DFT results

According to r2SCAN meta-GGA, Sc2V4Ga3C3 in C2/c has a 3d-projected local density of states at the Fermi level per eV per scandium atom of 0.60, a 3d-projected local density of states at the Fermi level per eV per vanadium atom of 1.09, a 4s-projected local density of states at the Fermi level per eV per gallium atom of 0.033, a 4p-projected local density of states at the Fermi level per eV per gallium atom of 0.14 and a 2p-projected local density of states at the Fermi level per eV per carbon atom of 0.062.
At the r2SCAN meta-GGA level, La2Rh4Sb3Ti in P-4m2, no. 115 shows a 5d-projected local density of states at the Fermi level per eV per lanthanum atom of 0.70, a 4f-projected local density of states at the Fermi level per eV per lanthanum atom of 0.095, a 3d-projected local density of states at the Fermi level per eV per titanium atom of 1.11, a 4d-projected local density of states at the Fermi level per eV per rhodium atom of 0.50, a 5s-projected local density of states at the Fermi level per eV per antimony atom of 0.021 and a 5p-projected local density of states at the Fermi level per eV per antimony atom of 0.32.
According to r2SCAN meta-GGA, Au4Ba9Pt2 in P-3c1, no. 165 has a 5d-projected local density of states at the Fermi level per eV per barium atom of 0.60, a 5d-projected local density of states at the Fermi level per eV per platinum atom of 0.059 and a 5d-projected local density of states at the Fermi level per eV per gold atom of 0.019.
At the r2SCAN meta-GGA level, In2KPb2Rb in P4mm, no. 99 shows a 5s-projected local density of states at the Fermi level per eV per indium atom of 0.074, a 5p-projected local density of states at the Fermi level per eV per indium atom of 0.12, a 6s-projected local density of states at the Fermi level per eV per lead atom of 0.012 and a 6p-projected local density of states at the Fermi level per eV per lead atom of 0.37.
According to r2SCAN meta-GGA, Ge3Ru2Tb3 in Cmcm, no. 63 has a 5d-projected local density of states at the Fermi level per eV per terbium atom of 0.42, a 4d-projected local density of states at the Fermi level per eV per ruthenium atom of 0.54, a 4s-projected local density of states at the Fermi level per eV per germanium atom of 0.020 and a 4p-projected local density of states at the Fermi level per eV per germanium atom of 0.19.
According to r2SCAN meta-GGA, Ag2AuF6 in C2/c, no. 15 has a 4d-projected local density of states at the Fermi level per eV per silver atom of 0.41, a 5d-projected local density of states at the Fermi level per eV per gold atom of 0.019 and a 2p-projected local density of states at the Fermi level per eV per fluorine atom of 0.063.
According to r2SCAN meta-GGA, Ba2Cu5Pd5 in Pmmm, no. 47 has a 5d-projected local density of states at the Fermi level per eV per barium atom of 0.25, a 4d-projected local density of states at the Fermi level per eV per palladium atom of 0.16 and a 3d-projected local density of states at the Fermi level per eV per copper atom of 0.066.
According to r2SCAN meta-GGA, Lu3Ge4 in Cmcm has a 5d-projected local density of states at the Fermi level per eV per lutetium atom of 0.35, a 4f-projected local density of states at the Fermi level per eV per lutetium atom of 0.002, a 4s-projected local density of states at the Fermi level per eV per germanium atom of 0.018 and a 4p-projected local density of states at the Fermi level per eV per germanium atom of 0.14.
At the r2SCAN meta-GGA level, CuIr2Mg5 in Pbam, no. 55 shows a 5d-projected local density of states at the Fermi level per eV per iridium atom of 0.55 and a 3d-projected local density of states at the Fermi level per eV per copper atom of 0.062.
According to r2SCAN meta-GGA, Ta2Pd9Au in P4/mmm has a 5d-projected local density of states at the Fermi level per eV per tantalum atom of 0.31, a 4d-projected local density of states at the Fermi level per eV per palladium atom of 0.10 and a 5d-projected local density of states at the Fermi level per eV per gold atom of 0.18.
At the r2SCAN meta-GGA level, AgCu4Zn2 in Immm, no. 71 shows a 3d-projected local density of states at the Fermi level per eV per copper atom of 0.096, a 4d-projected local density of states at the Fermi level per eV per silver atom of 0.038 and a 3d-projected local density of states at the Fermi level per eV per zinc atom of 0.006.
At the r2SCAN meta-GGA level, CoRuZnGe in F-43m shows a 3d-projected local density of states at the Fermi level per eV per cobalt atom of 0.40, a 4d-projected local density of states at the Fermi level per eV per ruthenium atom of 0.37, a 3d-projected local density of states at the Fermi level per eV per zinc atom of 0.017, a 4s-projected local density of states at the Fermi level per eV per germanium atom of 0.021 and a 4p-projected local density of states at the Fermi level per eV per germanium atom of 0.13.